{"compound": "Sr2Ag3AuSb4", "space_group": "P-4m2", "method": "r2SCAN+rVV10", "states at the Fermi level per eV per atom of its element (Sr 4d)": 0.16, "states at the Fermi level per eV per atom of its element (Ag 4d)": 0.068, "states at the Fermi level per eV per atom of its element (Au 5d)": 0.11, "states at the Fermi level per eV per atom of its element (Sb 5s)": 0.034, "states at the Fermi level per eV per atom of its element (Sb 5p)": 0.42}